Simulation summary

orthorhombic Am2 N4 P1 (Pnma) | r2SCAN meta-GGA | magnetic moment: 11.00 μB per formula unit
LiNb13O33 (C2/m) | r2SCAN meta-GGA | magnetic moment: 0.00 μB per formula unit
tetragonal Pt1 Rh1 Si1 (P4/nmm) | r2SCAN meta-GGA | magnetic moment: 0.00 μB per formula unit
trigonal Cl1 Rh1 Te1 (P-3m1) | r2SCAN+rVV10 | magnetic moment: 0.00 μB per formula unit
orthorhombic Mn5 Sn6 (Immm) | DFT (PBEsol) (remark: not the ground state) | magnetic moment: 13.70 μB per formula unit
Sr3Zn4Ge4 (Immm) | r2SCAN meta-GGA | magnetic moment: 0.00 μB per formula unit
FeScO3 (P63/mmc) | r2SCAN+U | magnetic moment: 0.00 μB per formula unit
tetragonal Fe1 Mo1 (P4/mmm) | DFT-LDA (remark: another spin order may be lower) | magnetic moment: 1.76 μB per formula unit
monoclinic B1 Ba1 Li1 O3 (P21/c) | r2SCAN meta-GGA | magnetic moment: 0.00 μB per formula unit
tetragonal Fe2 Ni4 Pd1 Pt1 (P4/mmm) | BEEF-vdW (remark: another spin order may be lower) | magnetic moment: 9.4 μB per formula unit
cubic B1 Sc3 Tl1 (Pm-3m) | DFT (PBE) | magnetic moment: 0.00 μB per formula unit
rhombohedral Al8 Cu9 Y2 (R-3m) | r2SCAN meta-GGA | magnetic moment: 0.00 μB per formula unit
cubic In4 Pt1 (Im-3m) | r2SCAN meta-GGA | magnetic moment: 0.00 μB per formula unit
monoclinic Ag2 K2 Pu1 Se4 (C2/m) | r2SCAN+rVV10 | magnetic moment: 0.00 μB per formula unit
RbYTi2O6 (P4/mmm) | r2SCAN+rVV10 | magnetic moment: 0.00 μB per formula unit
hexagonal terbium diboride (P6/mmm) | r2SCAN meta-GGA (remark: 4f moments left out) | magnetic moment: 0.00 μB per formula unit
orthorhombic Bi2 Li3 Pt2 (Pmn21) | r2SCAN+rVV10 | magnetic moment: 0.00 μB per formula unit
SrCa2Zn4 (Immm) | DFT-LDA | magnetic moment: 0.00 μB per formula unit
ScTa5O14 (C2) | r2SCAN meta-GGA | magnetic moment: 0.00 μB per formula unit
monoclinic Au3 Bi2 Cs3 (P21/m) | r2SCAN meta-GGA | magnetic moment: 0.00 μB per formula unit
rhombohedral Cl6 Eu1 Fr2 Rb1 (R-3m) | r2SCAN+rVV10 | magnetic moment: 6.0 μB per formula unit
spinel cobalt chromite | B3LYP | magnetic moment: 3.00 μB per formula unit
FePt5 (Cmmm) | DFT (PBEsol) | magnetic moment: 4.56 μB per formula unit
tetragonal Cl5 Cs2 I1 Sb1 (P4/mmm) | HSEsol | magnetic moment: 0.00 μB per formula unit